Calculated properties

When PbO2 in Pnma (under biaxial strain of -1.5% in the (010) plane) is calculated with TASK (remark: doubtful: so small a gap may close between the k-points), the theoretical energy band gap is 0.1 eV. When unstrained PbO2 (β, P42/mnm) is measured, the optical gap is 1.7 eV.
We ran PBEsol+DMFT on Pb2NiN2 in I4/mmm (with the lattice vectors of Ca2NiN2) and found that its theoretical energy band gap is 0.0 eV.
When Ga4SnBi in F-43m is calculated with r2SCAN, the theoretical energy band gap is 0.0 eV.
When RbAuC2(1 1 0) in P4/mmm (12.6 Å thin film) is calculated with HSE06, the theoretical energy band gap is 3.0 eV.
When Fr2NpCl6 in P-3m1 is calculated with HSE06, the theoretical energy band gap is 3.7 eV.
We ran HSE06 on Er5CuS4 in C2/m (remark: 4f levels left out) and found that its theoretical energy band gap is 0.0 eV.
When Ti3N in R-3c is calculated with PBEsol, the theoretical energy band gap is 0.0 eV.
We ran r2SCAN on Ti2ZnGa3 in Cmmm and found that its theoretical energy band gap is 0.0 eV.
When W2RhCuAl8 in P312 is calculated with PBEsol, the theoretical energy band gap is 0.0 eV.
We ran HSE06 on AlTa3(PO4)6 in R3 and found that its theoretical energy band gap is 5.4 eV.
When Cs2AgF6 in I4/mmm is calculated with HSE06, the theoretical energy band gap is 2.0 eV.
When FrCoBr3 in P63/mmc is calculated with HSE06, the theoretical energy band gap is 3.8 eV.
When C6H4AgN5 in P-1 is calculated with r2SCAN+rVV10, the theoretical energy band gap is 2.9 eV.
When Li2SiO3 in Cmc21 (on the r2SCAN structure) is calculated with PBE0, the theoretical energy band gap is 7.9 eV.
When ordered Hf0.25Zr0.75N in R-3m is calculated with HSE06, the theoretical energy band gap is 0.0 eV.
We ran HSE06 on Ca2Al3Si3O13 in P21/m and found that its theoretical energy band gap is 1.8 eV.
We ran HSE06 on a random solid solution of Zr0.886Hf0.114S2 in P-3m1 and found that its theoretical energy band gap is 1.7 eV.
When Pt2Ni2AgRu3 in Amm2 is calculated with PBEsol (remark: doubtful: it relaxed to a cell whose proportions differ from the given one's by over 8%), the theoretical energy band gap is 0.0 eV.
We ran HSE06 on Na2Ti4O9 in C2/m and found that its theoretical energy band gap is 4.8 eV.
When BaAlH5 in Pna21 is calculated with HSE06, the theoretical energy band gap is 3.6 eV.
When SnGe2S3 in P21/m is calculated with HSE06, the theoretical energy band gap is 0.4 eV.
We ran HSE06 on Na4In2PSb in Amm2 and found that its theoretical energy band gap is 0.0 eV.
When Na2CN2 in C2/m (ε_biax = +2% in the (001) plane, all other strains zero) is calculated with PBEsol, the theoretical energy band gap is 3.0 eV.
We ran HSE06 on scheelite-type SrMoO4 and found that its theoretical energy band gap is 5.2 eV.